## CdHgTe2 (space group I-42d, #122)
r2SCAN+rVV10 results
NN Cd–Te separation: 2.82 Å
NN Hg–Te separation: 2.83 Å

## GaCuOS (space group P21/c, #14)
r²SCAN results
NN Ga–O separation: 1.85 Å
NN Ga–S separation: 2.20 Å
NN Cu–S separation: 2.28 Å

## Sc4FePt (space group C2/c)
r²SCAN results
NN Sc–Fe separation: 2.63 Å
NN Sc–Pt separation: 2.77 Å

## Pt10LaCa (space group Pmmm, #47)
r²SCAN results
closest Pt–Pt contact distance: 2.68 Å
NN Ca–Pt separation: 3.08 Å
NN La–Pt separation: 3.12 Å

## BaSrMgNbO6 (space group F-43m)
r²SCAN results
NN Nb–O separation: 1.98 Å
NN Mg–O separation: 2.07 Å
NN Ba–O separation: 2.87 Å
NN Sr–O separation: 2.87 Å

## SnSe (space group Cmcm, #63)
r2SCAN+rVV10 results
NN Sn–Se separation: 2.71 Å

## Sr4Sb2N (space group I4/mmm, #139)
r2SCAN+rVV10 results
NN Sr–N separation: 2.52 Å
NN Sr–Sb separation: 3.36 Å

## beta-Li3TaO4 (space group C2/c)
r²SCAN results
NN Ta–O separation: 1.88 Å
NN Li–O separation: 2.04 Å

## Cu2NaRb3F9 (space group P-3m1, #164)
r²SCAN results
NN Cu–F separation: 1.92 Å
NN Na–F separation: 2.26 Å
NN Rb–F separation: 2.86 Å

## YRu2IrB (space group P4/mmm)
r²SCAN results
NN Ir–B separation: 2.08 Å
NN Ru–B separation: 2.10 Å
NN Y–Ru separation: 2.95 Å

## Zn3Pd12Mn (space group P4/mmm, #123)
r²SCAN results
NN Pd–Zn separation: 2.73 Å
NN Mn–Pd separation: 2.74 Å
closest Pd–Pd contact distance: 2.74 Å

## Pt2PdIr (space group P4/mmm, #123)
r²SCAN results
NN Ir–Pt separation: 2.72 Å
closest Pd–Pd contact distance: 2.77 Å